Simulation summary

Within r2SCAN, ScZrZn₄ (Immm, No. 71) is found to have a C44 of 71.8 GPa, a C55 of 78.1 GPa and a C66 of 64.2 GPa.
Within r2SCAN+U, FeSiF₆ (P1̄, No. 2) is found to have a C44 of 55.5 GPa, a C55 of 29.6 GPa, a C66 of 16.2 GPa, a C14 of -24.5 GPa, a C15 of 11.0 GPa and a C16 of 4.3 GPa.
FePdF₆ (R3̄, No. 148) was studied in r2SCAN+U, where its C15 equals -4.9 GPa.
Within r2SCAN, Bi₆MgO₇(PO₄)₂ (C2, No. 5) is found to have a C44 of 17.2 GPa, a C55 of 33.7 GPa, a C66 of 27.5 GPa, a C15 of -13.8 GPa, a C25 of -3.4 GPa and a C35 of -12.8 GPa.
MnZn₆Ga₂ (C2/m, No. 12) was studied in r2SCAN, where its C46 equals -2.0 GPa.
Within r2SCAN, MgSi (Cmcm) (remark: elastically unstable) is found to have a C44 of 12.1 GPa, a C55 of 4.1 GPa and a C66 of -2.0 GPa.
Ca₃La₂Ru₂ (C2/m, No. 12) was studied in r2SCAN, where its C44 equals 19.0 GPa, its C55 equals 17.3 GPa, its C66 equals 12.0 GPa, its C15 equals -1.2 GPa, its C25 equals -4.1 GPa and its C35 equals -0.2 GPa.
Na₆PbO₅ (I4mm, No. 107) was studied in r2SCAN, where its C11 equals 120 GPa, its C12 equals 53.7 GPa, its C13 equals 41.9 GPa, its C33 equals 102 GPa, its C44 equals 34.2 GPa and its C66 equals 47.9 GPa.
Ba3Zn4Ge4 (Immm) was studied in r2SCAN, where its C44 equals 33.8 GPa, its C55 equals 43.7 GPa and its C66 equals 35.9 GPa.
Fe₂ZrO₅ (Cmcm, No. 63) was studied in r2SCAN+U, where its C44 equals 82.7 GPa, its C55 equals 82.8 GPa and its C66 equals 36.1 GPa.
Within r2SCAN+rVV10, La₆GeBi₂Te₃ (C2/m, No. 12) is found to have a C46 of -9.5 GPa.
Within r2SCAN and HSE06, NiAlCr₄S₈ (F4̄3m, No. 216) is found to have a C11 of 156 GPa, a C12 of 65.0 GPa and a C44 of 52.1 GPa.
MgRh₂Se₄ (Fd3̄m, No. 227) was studied in r2SCAN, where its C11 equals 118 GPa, its C12 equals 73.7 GPa and its C44 equals 40.0 GPa.
Within r2SCAN+rVV10, Sr₆AsP₂N (P2₁/c, No. 14) is found to have a C44 of 24.3 GPa, a C55 of 15.2 GPa, a C66 of 23.4 GPa, a C15 of 1.3 GPa, a C25 of 8.5 GPa and a C35 of -8.2 GPa.
YWN₃ (Pmc2₁, No. 26) was studied in r2SCAN, where its C44 equals 74.0 GPa, its C55 equals 91.3 GPa and its C66 equals 108 GPa.
Within r2SCAN+U and HSE06, LiMoP₂O₇ (P2₁, No. 4) is found to have a C46 of -16.3 GPa.